First-principles data

We ran DFT-r2SCAN on Ti3SeS [Cmcm, No. 63] (remark: doubtful) and found that its density of states within about 0.2 eV of the Fermi level is 0.435 states/eV per atom. When Zr4PtAg [P4/mmm] is calculated with rMS-RPBEl, the density of states within about 0.2 eV of the Fermi level is 0.545 states/eV per atom.